Computed values

With r2SCAN, we obtain for Ba3Ag2Sn9 (space group No. 71) a resistivity–mean free path product along the worst axis of 48.7 ×10⁻¹⁶ Ω m².

With r2SCAN, we obtain for GaHf4S8 (space group R-3m) a resistivity–mean free path product along the worst axis of 882 ×10⁻¹⁶ Ω m².

Calculations on VRh4Pt4 (space group No. 139) with r2SCAN yield a resistivity–mean free path product along the worst axis of 8.88 ×10⁻¹⁶ Ω m².

Calculations on Ti2VRh (space group P4/mmm) with r2SCAN yield a resistivity–mean free path product along the worst axis of 16.7 ×10⁻¹⁶ Ω m².

Calculations on ZnInSn (space group No. 2) with r2SCAN yield a resistivity–mean free path product along the worst axis of 12.0 ×10⁻¹⁶ Ω m².

With r2SCAN+rVV10, we obtain for La6Sb5S (space group No. 12) a resistivity–mean free path product along the worst axis of 48.4 ×10⁻¹⁶ Ω m².

Calculations on Mg2AgGa3 (space group Fmmm) with r2SCAN yield a resistivity–mean free path product along the worst axis of 15.7 ×10⁻¹⁶ Ω m².

Calculations on La2CuSnSe5 (space group Cmc21) with r2SCAN+rVV10 yield a resistivity–mean free path product along the worst axis of 51.5 ×10⁻¹⁶ Ω m².

With r2SCAN, we obtain for Ca2GaRhO6 (space group No. 14) a resistivity–mean free path product along the worst axis of 59.5 ×10⁻¹⁶ Ω m² and a transport spin polarization Pt of -100 %.

With r2SCAN, we obtain for MgAgAu2Zn2 (space group No. 164) a resistivity–mean free path product along the worst axis of 11.9 ×10⁻¹⁶ Ω m².

With r2SCAN, we obtain for Hf3MnPt12 (space group No. 123) a resistivity–mean free path product along the worst axis of 36.6 ×10⁻¹⁶ Ω m² and a transport spin polarization Pt of 5 %.

With r2SCAN, we obtain for Y3Mg4Pt4 (space group No. 71) a resistivity–mean free path product along the worst axis of 21.4 ×10⁻¹⁶ Ω m².

Calculations on TiV2 (space group No. 139) with r2SCAN yield a resistivity–mean free path product along the worst axis of 14.7 ×10⁻¹⁶ Ω m².

Calculations on Ba2LaRh9 (space group No. 166) with r2SCAN yield a resistivity–mean free path product along the worst axis of 27.7 ×10⁻¹⁶ Ω m².

With r2SCAN, we obtain for BaSr5Mg4 (space group P4/mmm) a resistivity–mean free path product along the worst axis of 57.3 ×10⁻¹⁶ Ω m² and a transport spin polarization Pt of 6 %.

With r2SCAN, we obtain for Y2Ni2Al3 (space group No. 12) a resistivity–mean free path product along the worst axis of 21.8 ×10⁻¹⁶ Ω m² and a transport spin polarization Pt of 6 %.